First-principles data

r2SCAN+U run on Cu5ZnTi4Ta4O24 (space group P222) finished: density = 6.76 g/cm³, energy above competing phases = 17 meV/atom
r2SCAN run on GaPt₂SrGe (space group P4/nmm) (remark: elastically unstable) finished: density = 10.4 g/cm³
r2SCAN run on BeCu₈Pt₁₆Lu₇ (space group P4/mmm) finished: density = 16.13 g/cm³, cohesive energy = 5.73 eV/atom, states at Fermi level = 0.124 per eV per atom
r2SCAN+rVV10 run on non-crystalline Se₀.₇₆Ag₀.₂₄ (remark: a learned potential made the glass) finished: density = 5.663 g/cm³, Young's modulus = 25.367 GPa, mean coordination = 3.410, mean bond length = 2.594 Å, formation energy = 0.054 eV/atom
rev-vdW-DF2 run on ReCs₅O₆ (space group C2/m) finished: density = 6.06 g/cm³, energy above competing phases = -13 meV/atom
r2SCAN run on Ti₃Hf (space group P6₃/mmc) finished: density = 7.19 g/cm³, energy above competing phases = 44 meV/atom, cohesive energy = 5.07 eV/atom, states at Fermi level = 0.88 per eV per atom
r2SCAN+rVV10 run on CdDy₂Te₄ (space group Fd-3m) finished: density = 6.44 g/cm³, energy above competing phases = 22 meV/atom
r2SCAN+rVV10 run on Zr₂CO₂ (space group P-3m1) finished: density = 6.35 g/cm³, energy above competing phases = 77 meV/atom, cohesive energy = 7.69 eV/atom, states at Fermi level = 0.05 per eV per atom
r2SCAN run on a-Mg₀.₄₅Fe₀.₃₆Zr₀.₁₉ (remark: a learned potential made the glass; the alloy has partly unmixed) finished: density = 4.31 g/cm³
r2SCAN run on double perovskite InLiK₂F₆ finished: density = 3.77 g/cm³, energy above competing phases = -11 meV/atom, cohesive energy = 4.13 eV/atom
r2SCAN run on AuCu₃ (space group I4/mmm) finished: density = 12.34 g/cm³, energy above competing phases = -5 meV/atom, cohesive energy = 3.81 eV/atom, states at Fermi level = 0.28 per eV per atom
r2SCAN+rVV10 run on Ca5Ni9P7 (space group P-6) finished: density = 4.92 g/cm³, energy above competing phases = 73 meV/atom, cohesive energy = 4.66 eV/atom, states at Fermi level = 0.59 per eV per atom